When ScRu3Sn2 (P-3m1) is calculated with r2SCAN, the volume-normalized absorption cross section of a small nanosphere in water (400–700 nm) is 11 μm²/μm³ and the volume-normalized absorption cross section of a small nanosphere in water (700–1350 nm) is 5.5 μm²/μm³.
When Mg2PtZn (Pmmn, no. 59) is calculated with r2SCAN, the volume-normalized absorption cross section of a small nanosphere in water (400–700 nm) is 21 μm²/μm³ and the volume-normalized absorption cross section of a small nanosphere in water (700–1350 nm) is 3.0 μm²/μm³.
We ran r2SCAN on Y3Ir2Ga9 (Immm, no. 71) and found that its volume-normalized absorption cross section of a small nanosphere in water (400–700 nm) is 11 μm²/μm³ and its volume-normalized absorption cross section of a small nanosphere in water (700–1350 nm) is 3.2 μm²/μm³.
We ran r2SCAN on ZrHg3 (Pm-3m) and found that its volume-normalized absorption cross section of a small nanosphere in water (400–700 nm) is 15 μm²/μm³ and its volume-normalized absorption cross section of a small nanosphere in water (700–1350 nm) is 5.0 μm²/μm³.